Simulation summary

## wurtzite BeTe [P63mc]
r²SCAN results
powder d$_{eff}$: 6.07 pm/V
maximum second-order NLO coefficient d for co-polarized fundamental and SH waves: 14.9 pm/V
Miller coefficient: 0.031 pm/V

## TiIn$_2$MgO$_6$ [R3, No. 146]
r²SCAN results
powder d$_{eff}$: 3.75 pm/V
maximum second-order NLO coefficient d for co-polarized fundamental and SH waves: 5.48 pm/V
Miller coefficient: 0.084 pm/V

## SnCu$_2$CaS$_4$ [I$\bar{4}$2m, No. 121]
r²SCAN results
powder d$_{eff}$: 22.8 pm/V
maximum second-order NLO coefficient d for co-polarized fundamental and SH waves: 31.2 pm/V
Miller coefficient: 0.101 pm/V

## Al$_2$InAs$_3$ [Cc, No. 9]
r²SCAN results
powder d$_{eff}$: 39.6 pm/V
maximum second-order NLO coefficient d for co-polarized fundamental and SH waves: 54.5 pm/V
Miller coefficient: 0.072 pm/V

## CaB$_2$H$_8$ [P4$_2$/m, No. 84]
r²SCAN results
powder d$_{eff}$: 0.00 pm/V
maximum second-order NLO coefficient d for co-polarized fundamental and SH waves: 0.00 pm/V

## Zn5Te4S [Imm2]
r²SCAN results
powder d$_{eff}$: 34.5 pm/V
maximum second-order NLO coefficient d for co-polarized fundamental and SH waves: 51.4 pm/V
Miller coefficient: 0.127 pm/V

## SrSi$_7$N$_{10}$ [Pc, No. 7]
r²SCAN results
powder d$_{eff}$: 0.77 pm/V
maximum second-order NLO coefficient d for co-polarized fundamental and SH waves: 1.64 pm/V
Miller coefficient: 0.030 pm/V

## SrBF$_{10}$P [P$\bar{6}$2m, No. 189]
r²SCAN results
powder d$_{eff}$: 0.00 pm/V
maximum second-order NLO coefficient d for co-polarized fundamental and SH waves: 0.01 pm/V
Miller coefficient: 0.006 pm/V

## Be2SnSiAs4 [I-4]
r²SCAN results
powder d$_{eff}$: 32.6 pm/V
maximum second-order NLO coefficient d for co-polarized fundamental and SH waves: 44.6 pm/V
Miller coefficient: 0.037 pm/V

## AgZn3InS5 [P1]
r²SCAN results
powder d$_{eff}$: 6.77 pm/V
maximum second-order NLO coefficient d for co-polarized fundamental and SH waves: 14.1 pm/V
Miller coefficient: 0.062 pm/V

## Ca$_7$H$_{12}$Cl$_2$ [P$\bar{6}$, No. 174]
r²SCAN results
powder d$_{eff}$: 0.16 pm/V
maximum second-order NLO coefficient d for co-polarized fundamental and SH waves: 0.23 pm/V
Miller coefficient: 0.006 pm/V

## TeSO$_4$ [Ima2, No. 46]
r²SCAN results
powder d$_{eff}$: 3.76 pm/V
maximum second-order NLO coefficient d for co-polarized fundamental and SH waves: 5.37 pm/V
Miller coefficient: 0.130 pm/V